DFT results

formula	space group	system	method	result
CsCuInP6O18	P-1	-	r2SCAN+U	hull distance 0.0 meV/atom; mass density 3.29 g cm⁻³
Gd2S3-type Sc2O3	Pnma	p-type transport	r2SCAN + spin-orbit coupling	thermopower S with 1e+18 carriers/cm³ at 900 K 791 uV/K; thermopower S with 1e+19 carriers/cm³ at 900 K 592 uV/K; thermopower S with 1e+20 carriers/cm³ at 900 K 394 uV/K; thermopower S with 1e+21 carriers/cm³ at 900 K 197 uV/K